Calculated properties

Task: estimate the HSE06 result for AlAuHoLi (F-43m, #216) (remark: 4f levels left out).
Answer: calculated Eg^dir 1.46 eV, calculated E_gap with SO coupling 0.46 eV and calculated min. direct gap (incl. SOC) 1.40 eV

Q: What does r2SCAN give for MgCo3In2 (P4/mmm) (remark: With all its spins parallel, the crystal lies 53 meV per spin above this order in r2SCAN, which is far less than in the model. So its spins don't follow the model, and none of these values can be relied on)?
A: The magnetic transition temperature (MFA) is 418 K, the Weiss constant θ is -845 K, the spin-wave bandwidth is 364 meV and the maximum magnon propagation speed is 120 km/s.

Task: estimate the r2SCAN result for Cu3Pd6Fe (P2_1/m, #11).
Answer: calculated energy band gap 0.00 eV

Q: What does r²SCAN+rVV10 give for the (013) surface of BaSb2 (P21/m)?
A: The electron work function is 3.43 eV.